amorphous silicon-oxygen-hydrogen (74 at.% Si, 9 at.% O and 17 at.% H, ρ = 2.054 g/cm³); r²SCAN+rVV10 (remark: a learned potential made the glass); tensile modulus 84.6 GPa; avg. bond length 2.284 angstrom; energy of formation ΔEf -0.149 eV/atom; pressure (p) -1.1 GPa